formula & symmetry & case & method & remark & result \\
\hline
ordered Mg₀.₅Zn₀.₅Te & I-42d, tetragonal & Zn_{Te} & hybrid DFT (HSE06) & - & (+2/+1) defect level above the top of the valence band 1.16 eV; (+2/+1) defect level below the bottom of the conduction band 1.63 eV; (+1/0) defect level above the top of the valence band 1.27 eV; (+1/0) defect level below the bottom of the conduction band 1.52 eV; (0/−1) defect level above the top of the valence band 2.11 eV; (0/−1) defect level below the bottom of the conduction band 0.68 eV \\
beta-zinc oxalate & - & Cl_{O}, Wyckoff position 4e at (0.2, 0.2, 0.82) & r2SCAN with HSE06 band edges & - & (+1/0) defect level above the top of the valence band 3.10 eV; (+1/0) defect level below the bottom of the conduction band 2.09 eV; (0/−1) defect level above the top of the valence band 4.38 eV; (0/−1) defect level below the bottom of the conduction band 0.81 eV \\
M-yttrium tantalate & - & v_{Ta} & hybrid DFT (HSE06) & further charges may be stable & (+2/+1) defect level above the top of the valence band 1.21 eV; (+2/+1) defect level below the bottom of the conduction band 4.50 eV; (+1/0) defect level above the top of the valence band 1.30 eV; (+1/0) defect level below the bottom of the conduction band 4.41 eV; (0/−1) defect level above the top of the valence band 2.14 eV; (0/−1) defect level below the bottom of the conduction band 3.58 eV \\
SrSiN2 & P21/c & Si on N's site, site 4e at 0.28 0.73 0.12 & r2SCAN with HSE06 band edges & further charges may be stable & (0/−1) defect level above the top of the valence band 1.86 eV; (0/−1) defect level below the bottom of the conduction band 2.21 eV \\
alpha-magnesium pyrovanadate & - & vanadium interstitial & hybrid DFT (HSE06) & - & (+1/0) defect level above the top of the valence band 3.13 eV; (+1/0) defect level below the bottom of the conduction band 1.65 eV; (0/−1) defect level above the top of the valence band 3.52 eV; (0/−1) defect level below the bottom of the conduction band 1.26 eV \\
Mg₂N₃V & Cmc2₁, orthorhombic & Mg_{V} & hybrid DFT (HSE06) & - & (+3/+2) defect level above the top of the valence band 0.31 eV; (+3/+2) defect level below the bottom of the conduction band 2.74 eV \\
Al₂Se₃ (aluminum selenide) & Cc, monoclinic & Al_{Se}, 4a (0.15, 0.25, 0.89) & hybrid DFT (HSE06) & further charges may be stable & (0/−1) defect level above the top of the valence band 1.57 eV; (0/−1) defect level below the bottom of the conduction band 1.39 eV \\
CdGeN₂ (cadmium germanium nitride) & I-42d, tetragonal & Al_{Ge} & hybrid DFT (HSE06) & further charges may be stable & (0/−1) defect level above the top of the valence band 0.41 eV; (0/−1) defect level below the bottom of the conduction band 1.61 eV \\
β-silicon nitride & - & B_{Si}–Ge_{Si} center & DFT (r2SCAN) & some electrons of B_Si–Ge_Si(-3) may be the host's own & (−1/−3) defect level above the top of the valence band 4.46 eV \\
BeHgS₂ & Pna2₁, orthorhombic & Li_{Hg} & hybrid DFT (HSE06) & - & (+1/−1) defect level above the top of the valence band 0.53 eV; (+1/−1) defect level below the bottom of the conduction band 2.04 eV \\
BaSiF₆ (barium hexafluorosilicate) & R-3m, rhombohedral & As_{Si} & DD-RSH-CAM & - & (+1/−1) defect level above the top of the valence band 8.71 eV; (+1/−1) defect level below the bottom of the conduction band 5.76 eV; (−1/−2) defect level above the top of the valence band 11.42 eV; (−1/−2) defect level below the bottom of the conduction band 3.04 eV; (−2/−3) defect level above the top of the valence band 11.51 eV; (−2/−3) defect level below the bottom of the conduction band 2.96 eV \\
beta-magnesium molybdate & C2/m, monoclinic & Li_{Mg}, Wyckoff position 4g (0, 0.18, 0) & r2SCAN with HSE06 band edges & - & (0/−1) defect level above the top of the valence band 1.38 eV; (0/−1) defect level below the bottom of the conduction band 3.82 eV \\